formula & space group & theory & result \\
\hline
Cl6 Na1 U1 & No. 12 & HSE & theoretical monolayer energy gap 3.74 eV \\
YSeBr & Pmmn & HSE & theoretical monolayer energy gap 3.35 eV \\
Br1 Sc1 Te1 & No. 59 & r²SCAN+rVV10 & theoretical monolayer energy gap 0.89 eV; theoretical minimum direct band gap of the monolayer 1.01 eV; theoretical E$_{g}$ (monolayer, with SOC) 0.80 eV \\
Ca2 Ni1 Zn1 & No. 160 & r²SCAN+rVV10 & theoretical monolayer energy gap 0.00 eV \\
stannous oxide (SnO) & No. 29 & HSE & theoretical monolayer energy gap 3.53 eV \\
uranyl tellurite (UTeO$_{5}$) & No. 57 & HSE & theoretical monolayer energy gap 4.32 eV \\
Br6 Gd1 Rh1 & No. 5 & HSE & theoretical monolayer energy gap 3.28 eV \\